Computed values

Formula & Symmetry & Case & Method & Result \\
\hline
Ba2Cu(AsO4)2 & C2/m, no. 12 & at 300 kelvin & DFT (r2SCAN) & lattice thermal conductivity κ_L in the a direction 2.2 W m-1 K-1; lattice thermal conductivity along the b axis 2.7 W m-1 K-1; phonon thermal conductivity parallel to c 2.1 W m-1 K-1 \\
Mg4HgS5 & R3m, no. 160 & - & DFT (r2SCAN) & electronic part of the relative permittivity (ε_el) 4.47; ε_ionic 3.76; index of refraction 2.11; optical anisotropy Δn 0.069; reflectance in the transparent region below the gap 0.128; electronic polarisability 29.9 Å³ per formula unit \\
Sr6Bi3Sb & P2_1/c, no. 14 & - & r²SCAN+rVV10 shifted to the HSE06 gap & refractive index at 589 nm for light polarized along b 3.42; refractive index n at 23° from [100] (λ = 589 nm) 3.68; n(589 nm) at 12° from c 3.87 \\
V3CSb & Cmcm, no. 63 & - & DFT (r2SCAN) & total magnetic moment per atom 0.00 μ_B/atom \\